Crystal & Symmetry & Case & Method & Remark & Substitutional energy [eV] \\
\hline
ordered In0.5Al0.5S & No. 46 & Ge_Al defect, 1/8 substitution & DFT-PBEsol & doubtful & 2.8 \\
Sr2NbN3 & No. 15 & Ta_Nb defect, 1/4 substitution & SCAN+rVV10 & doubtful: it includes the strain energy of another functional's geometry & -0.3 \\